Simulation summary

Calculations on monoclinic AcLaRb₂Se₄ (space group #10) with HSE yield a theoretical lowest direct bandgap of 3.13 eV, a theoretical E_g^SOC of 2.95 eV and a theoretical direct band gap with SOC of 2.97 eV.
With r2SCAN+rVV10, we obtain for Fm-3m Na2Te(110) on P4mm BaTiO3(210), fit 2 a work of separation W_sep of 0.806 J/m2, a smallest cross-interface atomic separation of 2.18 Å and an interfacial dipole of 0.582 eV.
With r2SCAN+U and HSE06, we obtain for triclinic LaMnO₆SnSr (space group #1) a strongest infrared line wavenumber of 271 1/cm, an I_IR of the strongest band of 898 km/mol, a ΣI_IR of 8774 km/mol and a highest polar LO phonon frequency of 720 1/cm.
With r²SCAN, we obtain for rhombohedral AgAuGa₂Sc₄ (space group #166) a nearest-neighbour Sc–Au distance of 2.89 Å, a nearest-neighbour Sc–Ga distance of 2.89 Å and a nearest-neighbour Sc–Ag distance of 2.94 Å.
With r2SCAN+U, we obtain for trigonal As₂MnO₆ (space group #162) a square root of the per-axis mean-square displacement (MSD) of Mn at 0 K of 0.045 Å, a square root of the per-axis mean-square displacement (MSD) of As at 0 K of 0.032 Å and a square root of the per-axis mean-square displacement (MSD) of O at 0 K of 0.051 Å.
Calculations on tetragonal Ag₄As (space group #87) with r²SCAN yield an elastic constant C11 of 120 GPa, an elastic constant C12 of 82.6 GPa, an elastic constant C13 of 89.5 GPa, an elastic constant C33 of 114 GPa, an elastic constant C44 of 29.9 GPa and an elastic constant C66 of 18.5 GPa.
With a learned potential, we obtain for amorphous Si-Sr-La-O (cation ratio Si:Sr:La = 38:34:28) a ρ_mass of 4.393 g/cm3, a total atom concentration of 64.311 atoms/nm³ and an average cation coordination number of 5.868.
Calculations on monoclinic CdCl₂OPb (space group #14) with r²SCAN yield a largest phonon frequency in the Brillouin zone of 505 1/cm, a maximum ω_LO(Γ) of 505 1/cm, a mean phonon frequency of 172 1/cm, a θ_D (from mean phonon frequency) of 331 K, a widest phononic band gap of 62 1/cm and a vibrational energy at 0 K of 32.1 meV atom⁻¹.